Simulation summary

At the DFT-r2SCAN level, lead magnesium titanium oxide (PbMgTi2O6) in R-3 (NM calculation) shows an average volume per atom of 13 Å^3/atom. At the r2SCAN+rVV10 level, rock-salt zirconium mononitride in Fm-3m shows a formation energy from the elements of -2.0 eV atom⁻¹. When it is measured, the formation enthalpy is -364.91 kJ/mol (298 K).